Computed values

With HSE06, we obtain for rhombohedral K₂Sn₂O₃ [R-3m] a calculated smallest direct gap of 1.64 eV.

With HISS, we obtain for defect chalcopyrite HgGa₂Se₄ (at the r2SCAN+rVV10 geometry) a calculated smallest direct gap of 2.25 eV. In the lab, it shows a smallest direct gap of 1.95 eV (thiogallate, 300 K, optical).

With r²SCAN, we obtain for tetragonal ThAgPO [P4/nmm] a calculated smallest direct gap of 0.48 eV and a calculated band gap including spin-orbit coupling of 0.09 eV.

Calculations on monoclinic RhSnS [P2₁/c] with HSE06 yield a calculated smallest direct gap of 0.90 eV.

Calculations on rhombohedral PbEu₂I₆ [R-3m] with HSE06 yield a calculated smallest direct gap of 2.25 eV.

Calculations on monoclinic Sm₂Mn₃Sb₄S₁₂ [C2/m] with HSE06 (remark: 4f levels left out) yield a calculated smallest direct gap of 2.06 eV. In the lab, it shows an optical gap of 1.5 eV.

With HSE06, we obtain for Na3NpO4 [Fmmm] a calculated smallest direct gap of 3.22 eV.

With HSE06+D3, we obtain for rhombohedral TiS₂ [R-3m] a calculated smallest direct gap of 1.07 eV, a ρ of 3.14 g/cm3 and a decomposition energy ΔE_d (compound minus competing phases) of 45 meV atom⁻¹. Experiment gives TiS2 (hexagonal, P-3m1) a density of 3.22 g/cm³.

With HSE06, we obtain for chalcopyrite LiAlTe₂ a calculated smallest direct gap of 3.08 eV.

Calculations on triclinic C₈H₈Br₂CdN₂S₂ [P-1] with HSE06 yield a calculated smallest direct gap of 3.83 eV and a calculated band gap including spin-orbit coupling of 3.76 eV.

Calculations on zircon-type ScAsO₄ with HSE06 yield a calculated smallest direct gap of 6.09 eV, a ρ of 4.42 g/cm3 and a decomposition energy ΔE_d (compound minus competing phases) of -114 meV atom⁻¹.

Calculations on orthorhombic Rb₃ScSb₂ [Ibam] with HSE06 yield a calculated smallest direct gap of 1.43 eV, a calculated band gap including spin-orbit coupling of 1.41 eV and a calculated min. direct gap (incl. SOC) of 1.41 eV.